First-principles data

According to r2SCAN, Eu4MgC3P2 (Pnma, No. 62) has a net moment per formula unit of 28.0 μB. According to HSEsol, manganese monoantimonide (MnSb) (Cmcm, No. 63) (remark: another spin order may be lower) has a magnetic moment per formula unit of 3.66 μB. At the r²SCAN+U level, Cs3MnO3 (P-1, No. 2) shows a total magnetic moment of 0.00 μB/formula unit. At the PBE level, rock salt lutetium(III) nitride shows a magnetic moment of 0.00 μB/formula unit. According to r2SCAN, NiPd3Zn (C2/m) has a total spin moment per formula unit of 1.22 μB. According to TM, vanadium(IV) sulfide (VS2) (R-3m, No. 166) has a magnetic moment of 0.73 μB/formula unit. At the r2SCAN level, CsFeS2O8 (P-3m1, No. 164) shows a total spin moment of 0.00 μB/formula unit. At the r2SCAN level, CaMnCr4Se8 (F-43m) (remark: another spin order may be lower) shows a total spin moment of 17.00 μB/formula unit. According to HSE06, Ag3CuI4 (P-43m, No. 215) has a total magnetic moment per formula unit of 0.00 μB. According to r²SCAN+U+rVV10, AuVCl6 (R-3, No. 148) has a magnetic moment of 0.00 μB per formula unit. According to r2SCAN, La3Th3PaO13 (R-3, No. 148) has a total magnetic moment per formula unit of 0.00 μB. According to r2SCAN, Sm3GaO6 (Cmc21) (remark: 4f moments left out) has a total spin moment of 0.00 μB/formula unit. According to r²SCAN+rVV10, CsSCN (Pnma) has a magnetic moment per formula unit of 0.00 μB. According to r2SCAN, sodium thiochromite (NaCrS2) (Fd-3m, No. 227) has a net moment per formula unit of 3.0 μB. At the r2SCAN level, Ir6Ge (P4/mmm) shows a magnetic moment of 0.00 μB/formula unit. At the HSE06 level, Ni2InO4 (R-3m, No. 166) (remark: the magnetic order is undecided) shows a magnetic moment of 0.00 μB per formula unit.